Simulation summary

r²SCAN+D3(BJ) run on SnGe5P6 (Cm, monoclinic) finished: computed E_g = 0.0 eV